Computed values

YBi3O4Se2 (Amm2) was studied in r2SCAN, where its lowest optical phonon at the zone centre (negative if imaginary) equals 50.22 cm⁻¹, its mean electronic relative permittivity equals 9.017 and its long-wavelength refractive index (mean over directions) equals 3.003.

Within r²SCAN+rVV10, the rubidium gold antimonide Rb5AuSb2 (R-3m) is found to have a nearest neighbours (Au–Sb) of 2.65 Å, a nearest neighbours (Rb–Sb) of 3.63 Å, a nearest neighbours (Rb–Au) of 3.65 Å and a nearest neighbours (Rb–Rb) of 3.83 Å.

Within r2SCAN, the actinium beryllium zirconium nitride AcBeZrN3 (P2_1/m) is found to have a field gradient Vzz (Zr) of 6.47 ×10²¹ V/m², a field gradient's asymmetry (Zr) of 0.95, a quadrupole coupling size (Zr) of 27.5 MHz and a highest NQR line (Zr) of 7.34 MHz.

intermetallic Ni3Sn (I4/mmm) was studied in PBEsol, where its density of states within about 0.4 eV of the Fermi level equals 0.943 states/eV per atom.

Within r²SCAN+SOC, free holes in ScPSe4 (P-1) (remark: The undoped crystal's own electrons and holes change the coefficient by 10 μV/K or more up to 10¹⁸ per cm³ at 900 K, and the second set's often at heavier doping and lower temperature too. Those values hang on the gap, and on giving electrons and holes the same relaxation time. r2SCAN usually makes a gap too narrow. HSE06 gives these bands a gap of 1.72 eV) is found to have a Seebeck coefficient at 600 K (doping 1e+18 per cm³) of 689 μV/K, a Seebeck coefficient at 600 K (doping 1e+19 per cm³) of 491 μV/K, a Seebeck coefficient at 600 K (doping 1e+20 per cm³) of 294 μV/K and a Seebeck coefficient at 600 K (doping 1e+21 per cm³) of 108 μV/K.

Within r2SCAN, intermetallic TiFeIrSn (F-43m) is found to have a sizes of spin moments (with spin-orbit coupling, Fe) of 2.29 μB.

Within r²SCAN+SOC, LiCrPO4 (P2_1/m) is found to have an orbital moments (spins along [0.94 0 1], Cr) of -0.023 μB and an orbital moments (spins along b, Cr) of -0.024 μB.

Within r2SCAN, intermetallic Ba2ZnAl5 (Cmcm) is found to have a mean Bader basin volume (Ba) of 27.3 Å³, a mean Bader basin volume (Zn) of 28.6 Å³ and a mean Bader basin volume (Al) of 23.5 Å³.

InAlP2 (Pmm2) was studied in PET-OMAD-S (machine-learned potential), where its bulk modulus equals 74 GPa.

Within r²SCAN+rVV10 with HSE06 band edges, ZrS3 on InSe is found to have an electron barrier from the lower sheet into the upper of -0.508 eV.

Within r²SCAN+U, neutral V_O in zinc iron chromium oxide Zn2Fe3CrO8 (R-3m) is found to have a change of the net moment by a vacancy of -2 μB.

The V_O–V_Sn pair in rutile tin dioxide (P4_2/mnm) was studied in HSE06 (remark: v_O–v_Sn(+2) can rearrange into a lower defect; the host may rearrange around v_O–v_Sn(+2); a lower state of v_O–v_Sn(+2) may be missing; v_O–v_Sn can rearrange into a lower defect; shallow levels aren't counted), where its highest stable charge equals 2 e.

Within HSEsol, WMoSiGe3 (Cm) (+1% uniaxial strain along [100], other dimensions held) is found to have a computed band gap of 0.0 eV.

Within r²SCAN+U, the lithium chromium technetium oxide Li2CrTc3O8 (R3m) is found to have an electron mass (in the ab plane) of 5.0 m_e and an electron mass (along c) of 2.5 m_e.

Within PBEsol, Mn_Sn in ilmenite-type cadmium metastannate (1 of 8 replaced) is found to have a net spin moment of the cell of 3 μB and a largest spin moment on one atom of 2.523 μB.

Within r²SCAN with HSE06 band edges, S_i in rubidium copper vanadium sulfide RbCu2VS4 (Ama2) (growth conditions giving the lowest defect formation energy) is found to have a formation energy with Fermi level at valence band top (charge +2) of 1.17 eV, a formation energy with Fermi level at valence band top (charge +1) of 0.85 eV, a formation energy with Fermi level at valence band top (charge 0) of 0.90 eV and a formation energy with Fermi level at valence band top (charge -1) of 3.00 eV.

Within r2SCAN, intermetallic MgAgZn3 (P2_1/m) is found to have an energy of formation of -0.1 eV per atom.

Within r²SCAN+U, Ba3Cr2MoO9 (P63/mmc) is found to have an energy of formation of -2.7 eV per atom.

TiTaMo6 (Amm2) was studied in r2SCAN, where its shear modulus equals 95.0 GPa, its Young's modulus equals 252 GPa, its Poisson ratio equals 0.33, its density equals 10.5 g/cm³, its hydrostatic bulk modulus equals 244 GPa and its universal anisotropy index equals 0.41.

Within HSE06, intermetallic Y3PtZn2 (P4/mmm) is found to have an elastic constant C33 of 108.7 GPa, an elastic constant C44 of 45.77 GPa, a Poisson's ratio (Hill average) of 0.280, a longitudinal speed of sound in a polycrystal of 4.166 km/s, a transverse speed of sound in a polycrystal of 2.303 km/s and an elastic Debye temperature of 271.3 K.

Within r2SCAN, the yttrium scandium indium nitride YScIn2N4 (I-4m2) ((001) in-plane biaxial strain of +4.5%) is found to have a strain normal to the (001) plane of -3.269 %.

Within PET-OMat-S (machine-learned potential), intermetallic RuNiCuGa (F-43m) is found to have an energy of formation of -0.1 eV per atom.

intermetallic Ir2AgZn4 (Cmmm) was studied in r2SCAN, where its resistivity at 300 K equals 6 μΩ cm.

Within r2SCAN, C2H4AgN5O5 (Cc) is found to have a refractive indices for light polarised (along b) of 1.628, a refractive indices for light polarised (at θ = 9° from z and φ = 0° from x) of 1.665 and a refractive indices for light polarised (at θ = 81° from z and φ = 180° from x) of 1.791.

lead titanate (P4_122) was studied in HSE06, where its computed band gap equals 3.1 eV.

the indium cobalt bismuth antimonide In4Co4BiSb3 (P-43m) was studied in PET-OMat-S (machine-learned potential), where its lowest optical phonon at the zone centre (negative if imaginary) equals 61.01 cm⁻¹.

Hf2InP (R3m) was studied in r2SCAN, where its states at the Fermi level per eV per atom of its element (Hf 5d) equals 0.65, its states at the Fermi level per eV per atom of its element (In 5s) equals 0.021, its states at the Fermi level per eV per atom of its element (In 5p) equals 0.19 and its states at the Fermi level per eV per atom of its element (P 3p) equals 0.032.

ordered Mg0.75Hg0.25Te (P-43m) was studied in r2SCAN, where its electronic permittivity by r2SCAN equals 6.29.

tantalum dioxide (P-3m1) was studied in HSE06+D3(BJ) (remark: without LO-TO splitting), where its top optical phonon equals 636 cm⁻¹.

Within r²SCAN+rVV10 with HSE06 band edges, the KCl (110)/AgGaTe2 (110) interface is found to have a valence offset (film less substrate) of -3.66 eV and a conduction offset (film less substrate) of 1.88 eV.

Within PBEsol+D3, In5GaAs3Sb3 (Pmm2) ((100) in-plane biaxial strain of +1.5%) is found to have a computed band gap of 0.0 eV.

Within r2SCAN, intermetallic Ni5Ir2Ga (Fmmm) is found to have a net moment of 0.5 μB per atom.